Computed values

When BaNiIrO6 (P312) is calculated with r2SCAN+U, the mean Bader charge (Ba) is 1.71 e, the mean Bader charge (Ni) is 1.57 e, the mean Bader charge (Ir) is 2.26 e and the mean Bader charge (O) is -0.92 e.
When Ta$_3$VCr$_7$Al (#156) is calculated with r²SCAN, the mean Bader charge (Ta) is 0.63 e, the mean Bader charge (V) is 0.27 e, the mean Bader charge (Cr) is -0.43 e and the mean Bader charge (Al) is 0.87 e.
We ran r²SCAN on Ni$_{15}$GaAl$_4$ (#123) and found that its mean Bader charge (Ni) is -0.58 e, its mean Bader charge (Ga) is 0.46 e and its mean Bader charge (Al) is 2.05 e.
When CrTiTe$_4$ (#10) is calculated with r2SCAN+rVV10, the mean Bader charge (Cr) is 0.96 e, the mean Bader charge (Ti) is 1.49 e and the mean Bader charge (Te) is -0.61 e.
We ran r²SCAN on Sc$_2$ZrRh (#44) and found that its mean Bader charge (Sc) is 1.26 e, its mean Bader charge (Zr) is 0.00 e and its mean Bader charge (Rh) is -2.52 e.
When NbV6Ru5 (Cmmm) is calculated with r²SCAN, the mean Bader charge (Nb) is 0.20 e, the mean Bader charge (V) is 0.99 e and the mean Bader charge (Ru) is -1.22 e.
When CsBeCrSe$_3$ (#63) is calculated with r2SCAN+rVV10, the mean Bader charge (Cs) is 0.80 e, the mean Bader charge (Be) is 1.63 e, the mean Bader charge (Cr) is 1.29 e and the mean Bader charge (Se) is -1.24 e.
When PrNiIn$_4$ (#63) is calculated with r²SCAN, the mean Bader charge (Pr) is 1.38 e, the mean Bader charge (Ni) is -0.66 e and the mean Bader charge (In) is -0.18 e.
We ran r2SCAN+U on NbW3(PO4)6 (P1) and found that its mean Bader charge (Nb) is 3.02 e, its mean Bader charge (W) is 2.80 e, its mean Bader charge (P) is 3.92 e and its mean Bader charge (O) is -1.45 e.
When C$_2$HCuN$_4$O$_2$ (#19) is calculated with r2SCAN+rVV10, the mean Bader charge (Cu) is 0.83 e, the mean Bader charge (C) is 1.28 e, the mean Bader charge (O) is -0.51 e, the mean Bader charge (N) is -0.63 e and the mean Bader charge (H) is 0.16 e.
We ran r²SCAN on TiV$_5$C$_6$ (#12) and found that its mean Bader charge (Ti) is 1.76 e, its mean Bader charge (V) is 1.62 e and its mean Bader charge (C) is -1.64 e.
When CuGaCrO$_4$ (#91) is calculated with r2SCAN+U, the mean Bader charge (Cu) is 1.21 e, the mean Bader charge (Ga) is 1.98 e, the mean Bader charge (Cr) is 1.87 e and the mean Bader charge (O) is -1.27 e.